Computed values

Within r2SCAN, N3OTi4 (space group Pm-3m, No. 221) is found to have a strongest Raman line efficiency of 0 ×10⁻⁹ per cm per sr and a total Raman efficiency of 0 ×10⁻⁹ per cm per sr.